Formula, Symmetry, Case, Theory, Remark, Surface energy per unit area [J/m²]
orthorhombic VTaO₅(101) surface, Pnma, terminated by O over 2 O and V, r2SCAN meta-GGA, -, 0.99
orthorhombic GaNbSi(111) surface, Fdd2, -, r2SCAN meta-GGA, -, 1.77
NbPtGe, Pnma, (111) surface, r2SCAN meta-GGA, perhaps lowered by a distortion, 1.55
monoclinic Al₂W₃GeSi₃(111) surface, C2, -, r2SCAN meta-GGA, -, 2.16
monoclinic Be₃Zn₂Te₅(301̄) surface, C2, -, r2SCAN meta-GGA, -, 0.38
Y2CdS4, I-4m2, (001) surface, r2SCAN meta-GGA, -, 0.60
hexagonal GaPtTi(101̄2) surface, P6₃/mmc, terminated by PtGa over 2 Ti, r2SCAN meta-GGA, -, 1.60
trigonal SnGa₂Sr₃Ge₃O₁₄(112̄1) surface, P321, -, r2SCAN meta-GGA, may be polar, 1.26
orthorhombic Mg₅Sb(100) surface, Cmmm, slab thickness = 11.1 Å, PBEsol+D3(BJ), doubtful: it includes the strain energy of another functional's geometry, 0.98
tetragonal Ru₂W₅Ti₃(001) surface, P4/mmm, -, r2SCAN meta-GGA, -, 2.91
Hf2CoNi6, C2/m, "(001) surface, 5.9 Å film", DFT (PBEsol), -, 2.51
hexagonal CuNiTa(112̄0) surface, P6̄m2, slab thickness = 6.2 Å, HSE06 hybrid DFT, doubtful: it includes the strain energy of another functional's geometry, 2.49